Computed values

| compound | symmetry | method | remark | largest lasting moment of a d shell in the paramagnet [μB] | largest instantaneous moment of a d shell [μB] |
|---|---|---|---|---|---|
| AgAu$_2$CoIn$_2$ | P-4m2, tetragonal | PBEsol+DMFT | not the ground state | 1.791 | 1.926 |